HISS+SOC predicts that SrNiSn3 [I4mm] has a volume of the unit cell of 240.8 Å³, a number of atoms in the cell of 10 and a volume per atom of 24.08 Å³.
DFT-r2SCAN gives PdP2 [C2/c] a unit cell volume (Z = 4) of 202.6 Å³.
DFT-r2SCAN predicts that PtLaSb [P63/mmc] has a unit cell volume (6 atoms) of 153.4 Å³.
r2SCAN+rVV10 predicts that RhAsO [Pca21] has a unit cell volume (Z = 4) of 157.8 Å³.
optB88-vdW gives ordered W0.5Mo0.5S2 [Pm] a unit cell volume of 110.6 Å³ and a number of atoms in the cell of 6.
DFT-r2SCAN predicts that ZnKF3 fluoroperovskite has a unit cell volume (5 atoms) of 66.25 Å³ and a volume per atom of 13.25 Å³.
DFT-r2SCAN predicts that Fe2MnN3 [Cmc21] has a unit-cell volume (Z = 4) of 264.0 Å³.
rVV10 predicts that Mo3Ru4Co [Cmm2] has a unit cell volume of 233.3 Å³ and a number of formula units Z of 2.